Computed values

r2SCAN meta-GGA predicts that Fe₃Co₄ intermetallic (space group R3̄m) has an interband part of Im ε(ω) at a photon energy of 3 eV of 20 and an interband part of Im ε(ω) at a photon energy of 5 eV of 4.7.